an orthorhombic Pd3B(010) contact to orthorhombic AlGaN2(010) [wurtzite (10-10)], lattice match 4 was studied in r²SCAN+rVV10 with HSE06 band edges (remark: this method failed a lab check: a barrier's change between two metals on one substrate), where its electron barrier equals 2.46 eV and its hole barrier equals 1.93 eV.

Within DFT-LDA, ZnWF6 (R-3) (remark: doubtful: it includes the strain energy of another functional's geometry) is found to have a formation energy of -2.39 eV/atom.

Within r2SCAN meta-GGA, LuTa3O9 (Pnma) (evaluated at temperature T = 600 K) is found to have a frequency below which heat is carried (50%) of 65 cm-1 and a frequency below which heat is carried (90%) of 288 cm-1.

Within r2SCAN meta-GGA, LaPtSi (I41md) is found to have a formation energy of -1.25 eV/atom.

Electrons in Te2SeO7 (Pmn21) was studied in HSE06 with spin–orbit coupling, where its highest power factor over relaxation time (300 K) equals 15 ×10¹⁰ W/(m K² s), its highest power factor over relaxation time (600 K) equals 27 ×10¹⁰ W/(m K² s) and its highest power factor over relaxation time (900 K) equals 31 ×10¹⁰ W/(m K² s).

Within r²SCAN+rVV10 with HSE06 band edges, a substitutional Ge impurity at the In site (Ge_In) in InP (at the chemical potential limit most favorable to the defect) is found to have a formation energy with Fermi level in mid gap of 0.16 eV.

ordered AlAs0.75Sb0.25 (P-4m2) was studied in r2SCAN meta-GGA (remark: doubtful), where its mean electron effective mass equals 0.25 m_e.

Rb3Pr2NdO6 (C2/m) was studied in r2SCAN meta-GGA, where its mean Bader charge (Rb) equals 0.80 e, its mean Bader charge (Pr) equals 2.12 e, its mean Bader charge (Nd) equals 2.11 e and its mean Bader charge (O) equals -1.46 e.

melt-quenched amorphous Zn29.1Ge12.1Al2.2O56.6 was studied in r²SCAN+rVV10 (remark: a learned potential made the glass), where its density equals 5.03 g/cm³.

Within r²SCAN with HSE06 band edges, the amorphous HfSiO4–MgNi interface (remark: a learned potential made the glass; doubtful) is found to have a hole barrier of 5.03 eV.

Within r²SCAN+rVV10, Cu2HgSn2O4 (P2/m) is found to have a formation energy of -0.73 eV/atom.

Within HSE06 hybrid DFT, a substitutional C impurity at the N site (C_N) in melt-quenched amorphous SiN1.333 (arithmetic mean over sites) (remark: this method missed its lab check in oxides; a learned potential made the glass; only 3 of 6 sites gave a value) is found to have a vertical level above valence band (charge +2 to +1) of 1.52 eV and a vertical level below conduction band (charge +2 to +1) of 2.83 eV.

paralaurionite (Pb(OH)Cl) was studied in r²SCAN+rVV10, where its rms displacement at 298 K (H, a) equals 0.139 Å, its rms displacement at 298 K (H, b) equals 0.257 Å, its rms displacement at 298 K (H, c) equals 0.197 Å, its rms displacement at 298 K (Cl, a) equals 0.128 Å, its rms displacement at 298 K (Cl, b) equals 0.146 Å and its rms displacement at 298 K (Cl, c) equals 0.149 Å.

Sr2SeI2 (R-3m) was studied in derived from diffusion Monte Carlo on cohesion (with LDA's fixed nodes) and from the RPA on formation and cohesion (on r²SCAN's orbitals), where its shortfall of the RPA's cohesive energy equals 0.20 eV per atom.

Within r²SCAN with spin–orbit coupling, LaCrMoO6 (P-31c) is found to have an orbital moments (spins along c, Cr) of -0.028 μB, an orbital moments (spins along c, Mo) of -0.007 μB, an orbital moments (spins along [1 −1 0], Cr) of -0.026 μB and an orbital moments (spins along [1 −1 0], Mo) of -0.004 μB.

BaBe2N2 (I4/mcm) (at 300 K) was studied in r2SCAN meta-GGA, where its median speed (heat carriers along the best direction) equals 4.2 km/s and its median lifetime (heat carriers along the best direction) equals 3.0 ps.

Sr2CuGeSi2 (Fmmm) was studied in r2SCAN meta-GGA, where its formation energy equals -0.57 eV/atom.

Ca2HfO4 (Pbam) was studied in r2SCAN meta-GGA, where its band edge's slope at 300 K (valence edge at a fixed lattice) equals 0.40 meV/K, its band edge's zero point shift (valence edge at a fixed lattice) equals 293 meV and its band edge's shift at 300 K (valence edge at a fixed lattice) equals 358 meV.

Within r²SCAN+U, KV6O11 (P21) is found to have a net magnetic moment of 0.50 μB/atom.

Within r2SCAN meta-GGA, Ti3CSb (Cmcm) is found to have a field gradient Vzz (C) of 0.12 ×10²¹ V/m², a field gradient's asymmetry (C) of 0.94, a field gradient Vzz (Sb) of 10.3 ×10²¹ V/m², a field gradient's asymmetry (Sb) of 0.80, a quadrupole coupling size (Sb) of 135 MHz and a highest NQR line (Sb) of 37.0 MHz.

Within r2SCAN meta-GGA, Co2PtN (Cmcm) is found to have a density of 12.53 g/cm³, an energy above competing phases of 201 meV/atom, a cohesive energy of 4.88 eV/atom and a states at Fermi level of 0.49 per eV per atom.

Within r2SCAN meta-GGA, CsAu3Ga2 (Pnma) is found to have a bulk modulus of 64 GPa.

Within r2SCAN meta-GGA, Y2Bi2O7 (P21) is found to have an electrons per atom (filled shells, O 2p) of 5.0 and a band centre from the valence band top (filled shells, O 2p) of -2.29 eV.

Fe6O7F5 (C2) (at 300 K) was studied in r²SCAN+U, where its lattice thermal conductivity within one 100 nm grain (a) equals 3.9 W/(m K), its lattice thermal conductivity within one 100 nm grain (b) equals 5.3 W/(m K) and its lattice thermal conductivity within one 100 nm grain (c) equals 3.2 W/(m K).